Compound	Space group	Method	Result
Hf1 K1 O6 Sr1 W1	F-43m, No. 216	r²SCAN+rVV10	total spin moment 0.00 μB per formula unit
Se3 Sr1 Zr1	Pnma, No. 62	r²SCAN+D3	total magnetic moment 0.00 μB per formula unit